## Nb2SiTe4 [C2/c], non-spin-polarized
r²SCAN+rVV10 results
volume: 26.1 Å³/atom

## zinc molybdenum fluoride (ZnMoF5) [C2/c]
r²SCAN+U results
volume: 13.7 Å³/atom

## Al4GeO8 [C2/m], -2% uniaxial strain parallel to [100]
DFT (PBEsol) results
volume: 9.9 Å³/atom

## CuPS4 [P-1]
r²SCAN+D3(BJ) results
volume: 23.9 Å³/atom